First-principles data

| Compound | Symmetry | System | Method | Result |
|---|---|---|---|---|
| hexagonal Al₃Co | P6₃/mmc, No. 194 | (0001) face, film thickness 3.7 Å | PBEsol+DMFT | Sommerfeld coefficient 13.112 mJ/(mol K²) |
| rhombohedral GaRh₃Y₂ | R-3m, No. 166 | - | r²SCAN | E above hull 0.0 meV/atom; cohesive energy 5.47 eV/atom; D(EF) 0.45 per eV per atom; γ_bare 6.42 mJ/(mol K²); density 8.68 g/cc |